Computed values

crystal  space group  method  optical absorption per unit volume of a small spherical particle in water between 400 and 700 nm [μm²/μm³]  optical absorption per unit volume of a small spherical particle in water between 700 and 1350 nm [μm²/μm³]
HfIn2  Cmmm  DFT (r2SCAN)  11  4.4